Computed values

formula	space group	theory	result
U2RhC2	#139	r2SCAN	conventional cell volume (10 atoms) 152.1 Å³
Zr2Ti2C3	#166	r2SCAN	conventional cell volume (hexagonal axes) 280.1 Å³; number of atoms in the cell 21
α-As2Te3	C2/m	LAK	conventional cell volume 676.6 Å³; number of formula units Z 4; volume per atom 33.83 Å³
Fe2S3N	#6	HSE06	conventional cell volume 72.74 Å³; number of atoms in the cell 6; volume per atom 12.12 Å³